* Y4NiIn in F-43m, cubic: r²SCAN (remark: metallic, and in good metals electrons carry most of the heat) K/μ 2.41, longitudinal sound velocity 4.10 km s⁻¹, transverse wave speed cT 2.12 km s⁻¹, mean acoustic wave velocity 2.37 km s⁻¹, ΘD 238 K, theoretical minimum κL 0.53 W m-1 K-1
* BaMg4Pd2 in P42/mnm, tetragonal: r²SCAN (remark: metallic, and in good metals electrons carry most of the heat) K/μ 2.16, longitudinal sound velocity 4.21 km s⁻¹, transverse wave speed cT 2.26 km s⁻¹, mean acoustic wave velocity 2.52 km s⁻¹, ΘD 264 K, theoretical minimum κL 0.60 W m-1 K-1
* CuMn5S8 in F-43m, cubic: r²SCAN (remark: metallic, and in good metals electrons carry most of the heat) K/μ 4.18, longitudinal sound velocity 5.09 km s⁻¹, transverse wave speed cT 2.17 km s⁻¹, mean acoustic wave velocity 2.45 km s⁻¹, ΘD 278 K, theoretical minimum κL 0.76 W m-1 K-1
* Sc3Pd2Pt in P4/mmm, tetragonal: r²SCAN (remark: metallic, and in good metals electrons carry most of the heat) K/μ 3.08, longitudinal sound velocity 4.71 km s⁻¹, transverse wave speed cT 2.24 km s⁻¹, mean acoustic wave velocity 2.52 km s⁻¹, ΘD 287 K, theoretical minimum κL 0.75 W m-1 K-1
* HfCoZn3 in P21/m, monoclinic: r²SCAN (remark: metallic, and in good metals electrons carry most of the heat) K/μ 3.24, longitudinal sound velocity 4.17 km s⁻¹, transverse wave speed cT 1.95 km s⁻¹, mean acoustic wave velocity 2.20 km s⁻¹, ΘD 267 K, theoretical minimum κL 0.75 W m-1 K-1
* Sc2PdAl in P4/mmm, tetragonal: r²SCAN (remark: metallic, and in good metals electrons carry most of the heat) K/μ 2.18, longitudinal sound velocity 5.62 km s⁻¹, transverse wave speed cT 3.00 km s⁻¹, mean acoustic wave velocity 3.35 km s⁻¹, ΘD 376 K, theoretical minimum κL 0.92 W m-1 K-1
* Sc2MnCuGa4 in Amm2: r²SCAN (remark: metallic, and in good metals electrons carry most of the heat) K/μ 1.67, longitudinal sound velocity 5.27 km s⁻¹, transverse wave speed cT 3.04 km s⁻¹, mean acoustic wave velocity 3.37 km s⁻¹, ΘD 396 K, theoretical minimum κL 0.98 W m-1 K-1
* BaSn2F11 in Cmmm, orthorhombic: r²SCAN K/μ 2.20, longitudinal sound velocity 4.29 km s⁻¹, transverse wave speed cT 2.29 km s⁻¹, mean acoustic wave velocity 2.55 km s⁻¹, ΘD 285 K, theoretical minimum κL 0.70 W m-1 K-1